Calculated properties

HSEsol gives tetragonal Ba4GeP (P4/mmm) a calculated band gap of 0.00 eV.

HSE06 predicts that rhombohedral KLi2SbI6 (R-3) has a calculated band gap of 3.30 eV.

HSE06 gives La4Hf3O12 (P-1) a calculated band gap of 5.27 eV.

r2SCAN predicts that tetragonal Ag2HfGeO5 (P4_1) has a calculated band gap of 1.53 eV.

HSE06 gives PbHfF8 (I-4m2) a calculated band gap of 4.38 eV.

r2SCAN predicts that rhombohedral Sc4Pt2ZnGa (R-3m) has a calculated band gap of 0.00 eV.

r2SCAN+U predicts that Cu4ZnW5O20 (P1) has a calculated band gap of 1.87 eV.

HSE06 gives Mg3Y3Au2Ga (P-62m) a calculated band gap of 0.00 eV.

MN15 predicts that triclinic C6H12N2O4 (P-1) has a calculated band gap of 6.76 eV.

HISS gives BaTaN2 (R-3m) a calculated band gap of 0.00 eV.

HSE12s predicts that tetragonal Nb7Cr (I4/mmm) has a calculated band gap of 0.00 eV.

r2SCAN gives Au5In2Sb2 (P-3m1) a calculated band gap of 0.00 eV.

HSE06 predicts that tetragonal SrYAg2 (P4/mmm) has a calculated band gap of 0.00 eV.

HSE06 predicts that monoclinic C8H18N4O6 (P2_1/c) has a calculated band gap of 4.57 eV.

GW (G0W0@r2SCAN) predicts that monoclinic MgHg2Te3 (Cc) (start: r²SCAN) has a calculated band gap of 1.21 eV.

B1WC predicts that γ-CsPbI3 (Pnma) has a calculated band gap of 3.30 eV.